First-principles data

When lanthanum platinum germanide (LaPtGe₂) in Immm is calculated with r2SCAN meta-GGA, the mean interband ε2 from 800 to 2500 nm is 24.
We ran r2SCAN + SOC on η-carbide Mo₃Co₃C and found that its spin magnetisation is 0.80 T.
We ran DFT (PBEsol) on a neutral missing Ni atom (VNi) in lanthanum palladium nickel antimonide (LaPdNiSb₂) in P4/nmm (30-atom cell, chemical potentials of the pure elements) and found that its formation energy is 0.74 eV.
When YBi₂O₄I in P4/mmm is calculated with r2SCAN meta-GGA, the highest phonon frequency is 564 cm-1, the mean phonon frequency is 248 cm-1, the Debye temperature of the mean phonon frequency is 477 K, the widest phonon gap is 0 cm-1, the zero point energy is 46.2 meV/atom and the isochoric specific heat at 298 K is 0.246 J/(g K).
When the Ba-Sr-Cd compound Ba₂SrCd₂ in P3̄m1 is calculated with MACE-MPA-0 (machine-learned potential), the volume is 43.4 Å³/atom.
When the V-Fe-Au compound VFeAu in I4mm is calculated with r2SCAN meta-GGA, the electrons per atom (filled shells, V 3d) is 3.9, the band centre from the Fermi level (filled shells, V 3d) is -1.85 eV, the electrons per atom (filled shells, Fe 3d) is 6.6, the band centre from the Fermi level (filled shells, Fe 3d) is -3.03 eV, the electrons per atom (filled shells, Au 5d) is 9.6 and the band centre from the Fermi level (filled shells, Au 5d) is -5.19 eV.
We ran r2SCAN+rVV10 on rubidium cerium cadmium telluride (RbCeCdTe₃) in Cmcm and found that its nearest neighbours (Cd–Te) is 2.80 Å, its nearest neighbours (Ce–Te) is 3.21 Å and its nearest neighbours (Rb–Te) is 3.66 Å.
We ran r2SCAN meta-GGA on copper indium zirconium sulfide (CuInZrS₃) in P2₁/m and found that its volume is 22.1 Å³/atom.
We ran r2SCAN meta-GGA on the Y-Mg-Ni compound Y₄Mg₃Ni in P4/mmm and found that its states at the Fermi level per eV per atom of its element (Y 4d) is 1.08 and its states at the Fermi level per eV per atom of its element (Ni 3d) is 0.47.
When the Ba-Cu-Zn compound BaCuZn in C2/m is calculated with r2SCAN meta-GGA, the colour CIELAB (L*) is 81, the colour CIELAB (a*) is -2, the colour CIELAB (b*) is 12 and the colour CIELAB (C*) is 12.
We ran r2SCAN meta-GGA on the La-Y-Al compound LaY₂Al in P4/mmm (remark: metallic, and in good metals electrons carry most of the heat) and found that its bulk over shear modulus is 1.58, its longitudinal sound speed is 4.00 km/s, its transverse sound speed is 2.34 km/s, its mean sound speed is 2.60 km/s, its Debye temperature is 250 K and its minimum lattice thermal conductivity is 0.51 W/(m K).
We ran r2SCAN+rVV10 on platinum tin sulfide (PtSnS₄) in C2/m (calculated at 300 K) and found that its frequency below which heat is carried (50%) is 66 cm-1 and its frequency below which heat is carried (90%) is 123 cm-1.
When UCoSiC in P4/nmm is calculated with r2SCAN meta-GGA, the states at the Fermi level is 0.12 per eV per atom.
When MgV₂O₂F₈ in C2/m is calculated with r2SCAN+rVV10, the elastic constant (C44) is 5.8 GPa, the elastic constant (C55) is 4.9 GPa, the elastic constant (C66) is 5.2 GPa, the elastic constant (C15) is 2.9 GPa, the elastic constant (C25) is -0.4 GPa and the elastic constant (C35) is 2.3 GPa.
We ran r2SCAN meta-GGA on WSb₂O₆ in P2₁ (calculated at 600 K) and found that its frequency below which heat is carried (50%) is 51 cm-1 and its frequency below which heat is carried (90%) is 406 cm-1.
When Rb₂CeI₄Cl₂ in C2/m is calculated with r2SCAN + SOC, the r2SCAN gap with the coupling is 0.85 eV.
When amorphous (SiO₂)₀.₆₂(ZnO)₀.₂₁₁(B₂O₃)₀.₀₉₄(Al₂O₃)₀.₀₇₆ is calculated with r2SCAN+rVV10 (remark: a learned potential made the glass), the electronic dielectric constant is 2.36 and the static dielectric constant is 5.30.
When the XPS O 1s signal of SiO₂ in I4̄2d (reference: IrO2, in space group 136) is calculated with r2SCAN meta-GGA, the binding energy from the valence band top is 529.53 eV, the binding energy shift is -0.47 eV, the initial state part of the shift is -4.06 eV and the screening part of the shift is 3.59 eV.
We ran r2SCAN meta-GGA on Cd₃Mg₃S₂Se₄ in P3m1 (remark: doubtful) and found that its lattice thermal conductivity along the c axis at 300 K is 4.615 W/(m K).
When holes in LiLa4AuO8 in Cmmm is calculated with r2SCAN + SOC, the highest power factor over relaxation time (300 K) is 9.4 ×10¹⁰ W/(m K² s), the highest power factor over relaxation time (600 K) is 16 ×10¹⁰ W/(m K² s) and the highest power factor over relaxation time (900 K) is 20 ×10¹⁰ W/(m K² s).
We ran SevenNet-0 (machine-learned potential) on scandium tantalum oxide (ScTaO₄) in Cmmm and found that its volume is 12.2 Å³/atom.
We ran r2SCAN meta-GGA on KTlHfTiTe₄ in P2/m and found that its bulk modulus is 34 GPa.
We ran HSE06 hybrid DFT on N on O's site next to Ti on Zr's site in monoclinic ZrO2 in P21/c and found that its binding energy (positive if they attract) (N_O(+4) + Ti_Zr(0) → N_O–Ti_Zr(+4)) is 0.75 eV, its binding energy (positive if they attract) (N_O(+2) + Ti_Zr(0) → N_O–Ti_Zr(+2)) is 0.67 eV, its binding energy (positive if they attract) (N_O(-1) + Ti_Zr(0) → N_O–Ti_Zr(-1)) is 0.11 eV and its binding energy (positive if they attract) (N_O(-1) + Ti_Zr(-1) → N_O–Ti_Zr(-2)) is -0.27 eV.
When La6In2Ga in P-62m is calculated with r2SCAN meta-GGA, the electrons per atom (filled shells, La 5d) is 2.1, the band centre from the Fermi level (filled shells, La 5d) is -1.13 eV, the electrons per atom (filled shells, La 4f) is 0.1, the band centre from the Fermi level (filled shells, La 4f) is -0.70 eV, the electrons per atom (filled shells, In 5s) is 1.2 and the band centre from the Fermi level (filled shells, In 5s) is -5.12 eV.